{"compound": "BeF2", "space_group": "Fm-3m, No. 225", "method": "TPSS", "remark": "doubtful: it includes the strain energy of another functional's geometry", "structural energy difference relative to the P3121 form [meV per atom]": 876.9}